Germanium incorporated on the arsenic sublattice in As1 S2 (space group P2_1, monoclinic) was studied in r2SCAN+rVV10, against HSE06's band edges, where its trap depth of the deepest defect level, relative to the nearest band edge equals 0.77 eV, its donor ionization energy ΔED from the conduction band edge equals 1.58 eV and its dopant acceptor ionization energy EA − EV equals 0.77 eV.

Within a hydrogen-like model (on r2SCAN's band mass), Be on Al's site in GaAl2P3 (space group Cc) (remark: a hydrogen-like estimate) is found to have a trap depth of the deepest defect level, relative to the nearest band edge of 0.08 eV and an acceptor ionization energy of 0.08 eV.